Calculations on Co3Ag2Cu3 (space group No. 156) with PET-OMat-S (machine-learned potential) yield a softest optical mode frequency at q = 0 (negative if unstable) of 31.78 1/cm. Calculations on Y6O5F8 (space group No. 14) with r2SCAN meta-GGA yield a 4d orbital population per Y atom (occupied states) of 1.1, a centre of gravity of the occupied Y 4d states with respect to the top of the valence band of -2.98 eV, a 2p orbital population per O atom (occupied states) of 4.9, a centre of gravity of the occupied O 2p states with respect to the top of the valence band of -1.42 eV, a 2p orbital population per F atom (occupied states) of 5.6 and a centre of gravity of the occupied F 2p states with respect to the top of the valence band of -4.13 eV.